DFT results

N₄NbTi₃ (P4/mmm)
functional: PBE
unit cell volume: 79.38 Å³
number of formula units Z: 1

As₃KSn₃ (Pnma)
functional: r2SCAN+rVV10
unit cell volume: 811.2 Å³
number of atoms in the cell: 28

BiBrO₂Sr (Cmcm)
functional: PET-OMat-S+D3(BJ) (machine-learned potential)
unit cell volume (Z = 4): 420.1 Å³

Mn₃O₆Re (Pc)
functional: r²SCAN
volume of the conventional unit cell: 213.8 Å³
number of atoms in the cell: 20
volume per atom: 10.69 Å³

Co₅La₁₁Zn₃ (Cm)
functional: r²SCAN
unit cell volume: 995.6 Å³
number of atoms in the cell: 38
volume per atom: 26.20 Å³

IrLaLu₅Se₂ (Amm2)
functional: PET-MAD-S 1.6 (machine-learned potential)
remark: doubtful: it relaxed to a cell whose proportions differ from the given one's by over 8%
cell volume (18 atoms): 439.4 Å³
volume per atom: 24.41 Å³

La2NiLiSb4 (P-4m2)
functional: r²SCAN
volume of the unit cell (8 atoms): 200.9 Å³

BaCuGa₃ (I4mm)
functional: r²SCAN
cell volume: 213.2 Å³
number of formula units Z: 2
volume per atom: 21.32 Å³